{"compound": "rhombohedral CrAlIn2O6", "space_group": "R3", "system": "T = 300 K", "method": "r2SCAN+U", "frequency below which heat is carried in 100 nm grains (50%) [cm-1]": 94, "frequency below which heat is carried in 100 nm grains (90%) [cm-1]": 248}
{"compound": "rhombohedral RuSr3NaO6", "space_group": "R-3c", "system": "T = 300 K", "method": "r2SCAN", "frequency below which heat is carried in 100 nm grains (50%) [cm-1]": 80, "frequency below which heat is carried in 100 nm grains (90%) [cm-1]": 192}
{"compound": "monoclinic CrLa2O6", "space_group": "C2/c", "system": "T = 300 K", "method": "r2SCAN", "frequency below which heat is carried in 100 nm grains (50%) [cm-1]": 71, "frequency below which heat is carried in 100 nm grains (90%) [cm-1]": 362}
{"compound": "LaP5", "space_group": "P21/m", "system": "at 300 K", "method": "r2SCAN", "frequency below which heat is carried in 100 nm grains (50%) [cm-1]": 67, "frequency below which heat is carried in 100 nm grains (90%) [cm-1]": 171}
{"compound": "rhombohedral CGT (CrGeTe3)", "space_group": "R-3", "system": "T = 600 K", "method": "r2SCAN+rVV10", "frequency below which heat is carried in 100 nm grains (50%) [cm-1]": 42, "frequency below which heat is carried in 100 nm grains (90%) [cm-1]": 75}
{"compound": "AlTe", "space_group": "P63/mmc", "system": "at 600 K", "method": "r2SCAN+rVV10", "frequency below which heat is carried in 100 nm grains (50%) [cm-1]": 63, "frequency below which heat is carried in 100 nm grains (90%) [cm-1]": 90}
{"compound": "orthorhombic DyAsSe", "space_group": "Pnma", "system": "T = 600 K", "method": "r2SCAN", "frequency below which heat is carried in 100 nm grains (50%) [cm-1]": 81, "frequency below which heat is carried in 100 nm grains (90%) [cm-1]": 147}
{"compound": "orthorhombic AlScBa2S5", "space_group": "Cmc21", "system": "T = 300 K", "method": "r2SCAN+rVV10", "frequency below which heat is carried in 100 nm grains (50%) [cm-1]": 61, "frequency below which heat is carried in 100 nm grains (90%) [cm-1]": 200}
{"compound": "Mg7NiSi4O16", "space_group": "P-1", "system": "at 600 K", "method": "r2SCAN+U", "frequency below which heat is carried in 100 nm grains (50%) [cm-1]": 123, "frequency below which heat is carried in 100 nm grains (90%) [cm-1]": 330}
{"compound": "α-samarium metaborate", "system": "T = 600 K", "method": "r2SCAN", "frequency below which heat is carried in 100 nm grains (50%) [cm-1]": 204, "frequency below which heat is carried in 100 nm grains (90%) [cm-1]": 856}
{"compound": "olivine Mn2GeS4", "system": "T = 300 K", "method": "r2SCAN", "frequency below which heat is carried in 100 nm grains (50%) [cm-1]": 53, "frequency below which heat is carried in 100 nm grains (90%) [cm-1]": 122}
{"compound": "tetragonal ZrBa4As4", "space_group": "P42/nmc", "system": "T = 300 K", "method": "r2SCAN+rVV10", "frequency below which heat is carried in 100 nm grains (50%) [cm-1]": 37, "frequency below which heat is carried in 100 nm grains (90%) [cm-1]": 85}
{"compound": "tetragonal PdNd2BaO5", "space_group": "P4/mbm", "system": "T = 300 K", "method": "r2SCAN", "frequency below which heat is carried in 100 nm grains (50%) [cm-1]": 91, "frequency below which heat is carried in 100 nm grains (90%) [cm-1]": 319}
{"compound": "V2O3(SeO4)2", "space_group": "C2/c", "system": "at 600 K", "method": "r2SCAN", "frequency below which heat is carried in 100 nm grains (50%) [cm-1]": 54, "frequency below which heat is carried in 100 nm grains (90%) [cm-1]": 298}
{"compound": "RbLuO2", "space_group": "R-3m", "system": "at 600 K", "method": "r2SCAN", "frequency below which heat is carried in 100 nm grains (50%) [cm-1]": 91, "frequency below which heat is carried in 100 nm grains (90%) [cm-1]": 171}
{"compound": "monoclinic MoErO4F", "space_group": "P21/c", "system": "T = 600 K", "method": "r2SCAN", "frequency below which heat is carried in 100 nm grains (50%) [cm-1]": 56, "frequency below which heat is carried in 100 nm grains (90%) [cm-1]": 770}
{"compound": "BaV(SO4)2", "space_group": "R-3", "system": "at 600 K", "method": "r2SCAN+U", "frequency below which heat is carried in 100 nm grains (50%) [cm-1]": 58, "frequency below which heat is carried in 100 nm grains (90%) [cm-1]": 192}
{"compound": "hexagonal Sr3SbN", "space_group": "P63/mmc", "system": "T = 600 K", "method": "r2SCAN+rVV10", "frequency below which heat is carried in 100 nm grains (50%) [cm-1]": 66, "frequency below which heat is carried in 100 nm grains (90%) [cm-1]": 353}
{"compound": "matlockite-type BaBrF", "space_group": "P4/nmm", "system": "at 600 K", "method": "r2SCAN+rVV10", "frequency below which heat is carried in 100 nm grains (50%) [cm-1]": 57, "frequency below which heat is carried in 100 nm grains (90%) [cm-1]": 108}
{"compound": "orthorhombic CoCs2SiO4", "space_group": "Cmc21", "system": "T = 300 K", "method": "r2SCAN+U", "frequency below which heat is carried in 100 nm grains (50%) [cm-1]": 39, "frequency below which heat is carried in 100 nm grains (90%) [cm-1]": 223}
{"compound": "trigonal zinc(II) oxide (ZnO)", "space_group": "P3m1", "system": "T = 300 K", "method": "r2SCAN", "frequency below which heat is carried in 100 nm grains (50%) [cm-1]": 105, "frequency below which heat is carried in 100 nm grains (90%) [cm-1]": 201}
{"compound": "double perovskite Ca2NaIO6", "system": "T = 300 K", "method": "r2SCAN", "frequency below which heat is carried in 100 nm grains (50%) [cm-1]": 69, "frequency below which heat is carried in 100 nm grains (90%) [cm-1]": 226}
{"compound": "walstromite (Ca2BaSi3O9)", "system": "T = 300 K", "method": "r2SCAN", "frequency below which heat is carried in 100 nm grains (50%) [cm-1]": 67, "frequency below which heat is carried in 100 nm grains (90%) [cm-1]": 224}
{"compound": "monoclinic lithium indium molybdate (LiInMo2O8)", "space_group": "C2/c", "system": "T = 600 K", "method": "r2SCAN", "frequency below which heat is carried in 100 nm grains (50%) [cm-1]": 78, "frequency below which heat is carried in 100 nm grains (90%) [cm-1]": 540}